Calculations on Ag2VF6 (P42/mnm) with r²SCAN+U yield a ⟨V_Bader⟩(Ag) of 20.3 Å³, a ⟨V_Bader⟩(V) of 6.5 Å³ and a ⟨V_Bader⟩(F) of 14.7 Å³.